Simulation summary

compound, symmetry, theory, result
calcium yttrium sulfide CaY2S3, "P-3m1, No. 164", r2SCAN, elastic stiffness C11 143 GPa; elastic stiffness C12 48.4 GPa; elastic stiffness C13 58.0 GPa; elastic stiffness C33 135 GPa; elastic stiffness C44 68.4 GPa; elastic stiffness C14 25.4 GPa
magnesium indium telluride MgIn5Te8, "C2, No. 5", r2SCAN+rVV10, elastic stiffness C11 25.5 GPa; elastic stiffness C12 21.9 GPa; elastic stiffness C22 34.8 GPa; elastic stiffness C23 19.4 GPa; elastic stiffness C33 30.9 GPa
Nb2Se9, P-1, r2SCAN+rVV10, elastic stiffness C44 17.6 GPa; elastic stiffness C55 13.2 GPa; elastic stiffness C66 13.9 GPa; elastic stiffness C14 4.2 GPa; elastic stiffness C15 9.8 GPa; elastic stiffness C16 7.6 GPa
Mg-Zn compound Mg2Zn11, "Pm-3, No. 200", r2SCAN, elastic stiffness C11 152 GPa; elastic stiffness C12 49.0 GPa; elastic stiffness C44 43.2 GPa
Ca2 O1 Si1 Sr1, "P4/mmm, No. 123", r2SCAN, elastic stiffness C11 125 GPa; elastic stiffness C12 34.9 GPa; elastic stiffness C13 21.8 GPa; elastic stiffness C33 139 GPa; elastic stiffness C44 43.4 GPa; elastic stiffness C66 60.6 GPa
silver nickel sulfide AgNi2S3, "P-3m1, No. 164", r2SCAN, elastic stiffness C11 143 GPa; elastic stiffness C12 49.8 GPa; elastic stiffness C13 51.2 GPa; elastic stiffness C33 85.6 GPa; elastic stiffness C44 15.3 GPa; elastic stiffness C14 6.9 GPa
As1 S3 Y1, "Ama2, No. 40", r2SCAN+rVV10 and r2SCAN, elastic stiffness C11 76.3 GPa; elastic stiffness C12 18.6 GPa; elastic stiffness C13 13.7 GPa; elastic stiffness C22 41.3 GPa; elastic stiffness C23 25.3 GPa; elastic stiffness C33 20.8 GPa
O13 P3 W2, "P-1, No. 2", r2SCAN+U, elastic stiffness C11 229 GPa; elastic stiffness C12 24.0 GPa; elastic stiffness C13 17.5 GPa; elastic stiffness C22 64.0 GPa; elastic stiffness C23 19.3 GPa; elastic stiffness C33 33.4 GPa